Formula  Symmetry  Method  Result
orthorhombic PdGeAs2  No. 19  r2SCAN+rVV10  cell volume (Z = 16) 1206 Å³
orthorhombic TiV6Ga  No. 38  r²SCAN  cell volume (Z = 2) 225.9 Å³
tetragonal ordered Ga0.8Al0.2N  No. 82  MACE-MPA-0 (machine-learned potential)  cell volume 229.4 Å³; number of atoms in the cell 20
tetragonal RuCoIr6  No. 123  r²SCAN  cell volume (8 atoms) 109.9 Å³